DFT results

Task: estimate the DFT (PBE) result for In2GaSbN4 (#8).
Answer: volume of the unit cell 248.6 Å³ and number of atoms in the cell 16

Q: What does DFT (r2SCAN) give for VFeSn (#8)?
A: The unit cell volume (Z = 2) is 93.00 Å³.